Simulation summary

Formula  Symmetry  Functional  Computed Eg [eV]
Si3C4  C2/m  r²SCAN0  2.48
Hg2Mg2Se3Te  R3m  N12-SX  0.83